Simulation summary

Crystal; Symmetry; Functional; Result
Y2TaNbSn2; P-4m2; PBEsol+DMFT; Sommerfeld parameter γ 19.026 mJ/(mol K²)
Sn₂PdAg₅; I4/mmm; PET-OMAD-S (machine-learned potential); "directionally averaged linear coefficient of thermal expansion (CTE) at 300 K 23.80 10⁻⁶/K; thermodynamic Grüneisen parameter γ_th at 300 K 3.169; constant-pressure heat capacity (Cp) at 300 K 208.64 J/(mol K); 298.15 K entropy 364.48 J/(mol K)"